{"compound": "Heusler AuCuZn2", "space_group": "Fm-3m", "method": "PBEsol", "unit cell volume (Z = 4) [Å³]": 222.9, "volume per atom [Å³]": 13.93}
{"compound": "ScPdCu", "space_group": "I4mm", "method": "r2SCAN+SOC", "unit cell volume [Å³]": 94.96, "number of atoms in the cell": 6}